When TiTaC [Imma] is calculated with r²SCAN, the total magnetic moment per formula unit is 0.00 μB.
We ran r2SCAN+rVV10 on Sr₃As₈Te₃ [C2/m] and found that its total spin moment is 0.00 μB per formula unit.
We ran r²SCAN on Fe13Ni3 [Amm2] and found that its net magnetic moment is 38.33 μB/formula unit.
When MnRhNiSn [F-43m] is calculated with RPBE, the net moment is 4.50 μB per formula unit.
We ran r²SCAN on Nd₂Pd₂₁As₆ [Fm-3m] (remark: 4f moments left out) and found that its magnetic moment is 0.00 μB/formula unit.
We ran TASK on NpIr₂Ge₂ [I4/mmm] (remark: other calculations of this phase find no net moment) and found that its total spin moment is 4.40 μB/formula unit.
When Cu₆₃Sb [Fm-3m] is calculated with r²SCAN, the total magnetic moment per formula unit is 0.00 μB.
When Rh2Si [Pnma] is calculated with r2SCAN+D3, the net magnetic moment is 0.00 μB per formula unit.